CoPtCu (space group P4/nmm)
functional: PBEsol
net moment per formula unit: 1.93 μB

Rb2PaAt6 (space group Fm-3m)
functional: r2SCAN+rVV10
net moment per formula unit: 0.00 μB

Rh2AgCu3 (space group P4/mmm)
functional: r2SCAN
remark: another spin order may be lower
net moment per formula unit: 1.81 μB

Zr2Si2AsTe (space group P4/nmm)
functional: r2SCAN
net moment per formula unit: 0.00 μB

SrGe (space group Pnma)
functional: r2SCAN
net moment per formula unit: 0.00 μB

LiFeWO4 (space group P4322)
functional: r2SCAN
remark: another spin order may be lower
net moment per formula unit: 3.00 μB

MnAl2Sn (space group P4/mmm)
functional: r2SCAN
net moment per formula unit: 3.89 μB

cubic MoC
functional: r2SCAN
net moment per formula unit: 0.00 μB

CsCuAlF6 (space group C2)
functional: HSE06
remark: another spin order may be lower
net moment per formula unit: 1.00 μB

Li2Cr3SbO8 (space group R-3m)
functional: PBE+U
net moment per formula unit: 0.00 μB

NaLaTa2O7 (space group I-4m2)
functional: HSE06
net moment per formula unit: 0.00 μB

Hf3TiN2Cl4 (space group P3m1)
functional: r2SCAN+rVV10
net moment per formula unit: 0.00 μB

Li2Ag (space group P6/mmm)
functional: PBEsol
net moment per formula unit: 0.00 μB

La2AsN (space group P21/m)
functional: r2SCAN
net moment per formula unit: 0.00 μB

HoBiThO2 (space group I4mm)
functional: PBEsol
remark: 4f moments left out
net moment per formula unit: 0.00 μB

SnTiH6 (space group Fm-3m)
functional: r2SCAN+SOC
remark: another spin order may be lower
net moment per formula unit: 1.99 μB

Ho3CoSi2 (space group Pnma)
functional: r2SCAN
remark: 4f moments left out
net moment per formula unit: 0.11 μB

MnCo4Ga3 (space group Pmmm)
functional: PBEsol
net moment per formula unit: 4.43 μB

Y2Fe2O5 (space group Pbam)
functional: PBE+U
net moment per formula unit: 0.00 μB

Lu3Ni2B2C3 (space group I4/mmm)
functional: r2SCAN
net moment per formula unit: 0.00 μB

ZrOSe (space group P4/nmm)
functional: r2SCAN+D4
net moment per formula unit: 0.00 μB

FePd3 (space group I4/mmm)
functional: LDA
net moment per formula unit: 3.94 μB

VRuO3 (space group R32)
functional: PBE
remark: another spin order may be lower
net moment per formula unit: 0.94 μB

KMnAs3O9 (space group P-6c2)
functional: PBE+U
net moment per formula unit: 0.00 μB